DFT results

Zn6Te5S (Cm); M05-2X; calculated band gap 4.34 eV
Cu3CoO6 (Cmmm, no. 65); r²SCAN+U; electrons per atom (filled shells, Cu 3d) 9.0; band centre from the Fermi level (filled shells, Cu 3d) -3.72 eV; electrons per atom (filled shells, Co 3d) 7.0; band centre from the Fermi level (filled shells, Co 3d) -3.54 eV; electrons per atom (filled shells, O 2p) 5.0; band centre from the Fermi level (filled shells, O 2p) -3.68 eV
Rh2Sn/SiGe (110) Schottky contact; r²SCAN; interface energy -0.13 J/m²
La2SiO5 (100)/Ca2ZnN2 (001) interface; r²SCAN+rVV10 with HSE06 band edges; valence offset (film less substrate) -3.33 eV; conduction offset (film less substrate) 1.31 eV
amorphous Al2O3-HfO2 (molar ratio 62.6:37.4); r²SCAN+rVV10 (remark: a learned potential made the glass); density 5.025 g/cm³; Young's modulus 153.275 GPa; mean coordination of the cations 5.004; mean bond length 1.899 Å; formation energy -3.347 eV/atom
Cu2CdGeTe3Se (Cm, no. 8); r²SCAN+rVV10 (remark: without LO-TO splitting); top optical phonon 240 cm-1
Ba2MgAgAl4 (C2/m), +0.8% uniaxial strain along [010]; r²SCAN; density of states within about 0.2 eV of the Fermi level 0.599 states/eV per atom; energy relative to the unstrained cell 0.474 meV/atom; uniaxial stress, positive in tension 0.544 GPa
AgNO3 (R3c, no. 161); r²SCAN+rVV10; bulk modulus 41 GPa; vs experimental value: AgNO3 (Pbca): bulk modulus = 28.8 GPa
Na3DyCl6 (P2_1/c, no. 14), Na_i center; r²SCAN+rVV10 with HSE06 band edges (remark: further charges may be stable); zero phonon line (hole capture at charge 0) 5.49 eV; relaxation energy (hole capture at charge 0) 1.04 eV; mean phonon energy (hole capture at charge 0) 26 meV; lower bound on the Huang Rhys factor (hole capture at charge 0) 40.1; classical barrier to nonradiative capture (hole capture at charge 0) 4.76 eV; emission peak if radiative (hole capture at charge 0) 4.45 eV
L-Mg2NF, H_i center, in the growth limit that most favours this defect; r²SCAN with HSE06 band edges; formation energy with Fermi level at valence band top (charge +1) -0.75 eV; formation energy with Fermi level at valence band top (charge -1) 4.29 eV
Zn8AlGa (C2/m, no. 12), biaxial ε∥ = -1.5%, (001) plane; HISS; calculated band gap 0.00 eV
triclinic BiTaO4; HSE (remark: without LO-TO splitting); top optical phonon 929 cm-1